Simulation summary

Zn2BeS3 (Imm2) was studied in BLYP+U, where its conventional cell volume equals 228.8 Å³ and its number of atoms in the cell equals 12.
Within PET-MAD-S 1.6 (machine-learned potential), A15 SnMo3 is found to have a volume of the unit cell (Z = 2) of 132.3 Å³ and a volume per atom of 16.54 Å³.
CsInNpCl6 (P312) was studied in r2SCAN+rVV10, where its volume of the unit cell (9 atoms) equals 337.8 Å³ and its volume per atom equals 37.53 Å³.
Within PET-OMAD-S (machine-learned potential), CsCdBiCl6 (P312) is found to have a cell volume V of 316.7 Å³ and a number of formula units Z of 1.
Within MACE-MPA-0 (machine-learned potential), D03 Fe3Ge is found to have a unit cell volume of 191.7 Å³ and a number of atoms in the cell of 16.
CuLaS2 (P3m1) was studied in r2SCAN+D3(BJ), where its unit cell volume equals 89.34 Å³, its number of atoms in the cell equals 4 and its volume per atom equals 22.34 Å³.
Li2Cs2SiO4 (P-1) was studied in PBE, where its unit cell volume equals 299.7 Å³ and its number of formula units Z equals 2.
Within PET-MAD-S 1.6 (machine-learned potential), AlTlPAs (P-4m2) is found to have a volume of the conventional unit cell of 200.8 Å³, a number of formula units Z of 2 and a volume per atom of 25.10 Å³.
Within PBEsol, Ga2Se3S2 (Cm) is found to have a volume of the conventional unit cell (14 atoms) of 316.1 Å³.
Within rVV10, HfCr3CN3 (P4/mmm) is found to have a conventional cell volume (Z = 1) of 81.41 Å³.
LaCu (Cmcm) was studied in r2SCAN, where its cell volume V equals 198.3 Å³, its number of atoms in the cell equals 8 and its volume per atom equals 24.79 Å³.
Within PBEsol, Ga2RhMg3 (Immm) is found to have a volume of the conventional unit cell of 213.0 Å³ and a number of formula units Z of 2.
MoC (P63mc) was studied in PBE, where its unit cell volume (16 atoms) equals 189.0 Å³.
Hg3MgCd4S4Se4 (P3m1) was studied in PET-OMat-S (machine-learned potential), where its cell volume equals 446.7 Å³ and its number of formula units Z equals 1.
Within r2SCAN, AuCuRb2I2Br4 (Fmmm) is found to have a unit cell volume of 1381 Å³ and a number of atoms in the cell of 40.
Within PBEsol, Re2CoSn3 (Cmmm) is found to have a cell volume of 227.4 Å³, a number of formula units Z of 2 and a volume per atom of 18.95 Å³.
GeSc2S4 (Fmmm) was studied in PBEsol (remark: doubtful: it relaxed to a cell whose proportions differ from the given one's by over 8%), where its volume of the conventional unit cell equals 544.4 Å³ and its number of formula units Z equals 4.
Within LDA, W3Nb2Ta (Amm2) is found to have a volume of the conventional unit cell (Z = 2) of 194.3 Å³ and a volume per atom of 16.19 Å³.
Within SevenNet-0 (machine-learned potential), ZrHfMg2O6 (I4/m) is found to have a unit cell volume (20 atoms) of 254.3 Å³.
Within PET-OMat-S (machine-learned potential), ZrSi2 (P6422) is found to have a unit-cell volume of 151.0 Å³ and a number of atoms in the cell of 9.
Cu2WTi (Pmm2) was studied in PBE, where its conventional cell volume (Z = 1) equals 57.17 Å³.
FeWTa2 (P4/mmm) was studied in LDA, where its unit-cell volume equals 59.60 Å³ and its number of atoms in the cell equals 4.
Mn3Ag2O8 (C2) was studied in r2SCAN+U, where its unit cell volume (26 atoms) equals 295.9 Å³ and its volume per atom equals 11.38 Å³.
Ni9FeMn2 (P-3m1) was studied in PBEsol, where its unit cell volume equals 128.9 Å³ and its number of atoms in the cell equals 12.
Zr3HfO8 (Amm2) was studied in PBE, where its unit cell volume equals 275.2 Å³, its number of atoms in the cell equals 24 and its volume per atom equals 11.47 Å³.
Within r2SCAN, BiCs2Sb (P21/c) is found to have a volume of the conventional unit cell of 796.3 Å³ and a number of formula units Z of 4.
Nb3C2 (P-3m1) was studied in r2SCAN+rVV10, where its unit cell volume equals 65.00 Å³, its number of formula units Z equals 1 and its volume per atom equals 13.00 Å³.
Within r2SCAN, Zr3B2N2 (P63/mmc) is found to have a volume of the unit cell (Z = 2) of 158.5 Å³.
Within r2SCAN, TmN (Fm-3m) is found to have a unit-cell volume of 109.4 Å³ and a number of formula units Z of 4.
V3Te2 (I4/mmm) was studied in HSE06+D3(BJ), where its unit cell volume equals 174.2 Å³, its number of formula units Z equals 2 and its volume per atom equals 17.42 Å³.
Within N12, Bi2In4Sr (C2/m) is found to have a conventional cell volume (14 atoms) of 398.4 Å³.
CaMg2Bi2 (P-3m1) was studied in r2SCAN+D3, where its unit cell volume equals 147.2 Å³ and its number of formula units Z equals 1.